First-principles data

formula; symmetry; case; method; result
Zr4Cr4MnFe3; #38; -; r²SCAN; "field gradient Vzz (Mn) -2.73 ×10²¹ V/m²; field gradient's asymmetry (Mn) 0.19; quadrupole coupling size (Mn) 21.8 MHz; highest NQR line (Mn) 6.50 MHz"
SnHf2SiO8; Cmmm; on the lattice of SnGe2SiO8; HISS+SOC; calculated band gap 5.13 eV
V4Fe2Si5; #72; -; r²SCAN; "rms displacement along one axis at 0 K (V) 0.040 Å; rms displacement along one axis at 0 K (Fe) 0.039 Å; rms displacement along one axis at 0 K (Si) 0.045 Å"
FeRhTeO6; #102; -; r2SCAN+U; sizes of spin moments (with spin-orbit coupling, Fe) 3.98 μB
MnCrVO6; #2; -; r2SCAN+DMFT at 600 K with no U on the anions, paramagnetic, at long wavelengths; long-wave refractive index by DMFT 2.39
RbKAgAs; #11; -; r2SCAN+rVV10; "quadrupole coupling size (As) 51.5 MHz; highest NQR line (As) 27.9 MHz"
Ba2Fe2O5; #74; -; r2SCAN+U; "energy above hull 22 meV/atom; density 5.85 g/cm³"
C18H28CoF6O6; #2; -; r2SCAN+rVV10; "energy above hull 201 meV/atom; cohesive energy 4.48 eV/atom; density 1.63 g/cm³"
Hf6BBi2; #189; -; r²SCAN; "field gradient Vzz (B) -0.95 ×10²¹ V/m²; field gradient's asymmetry (B) 0.00; quadrupole coupling size (B) 0.932 MHz; highest NQR line (B) 0.466 MHz; field gradient Vzz (Bi) -3.51 ×10²¹ V/m²; field gradient's asymmetry (Bi) 0.00"
interface between CoSi and ZnS(110); -; -; r²SCAN; interface energy 2.12 J/m²
C2H8Cl2CuN4; #15; -; r2SCAN+rVV10; "bulk over shear modulus 2.37; longitudinal sound speed 3.57 km/s; transverse sound speed 1.86 km/s; mean sound speed 2.08 km/s; Debye temperature 279 K; minimum lattice thermal conductivity 0.82 W/(m K)"
Ca2Co4B4ON; #65; +2.4% strain applied along the [100] axis; CHGNet 0.3.0 (machine-learned potential); volume 10.7 Å³ per atom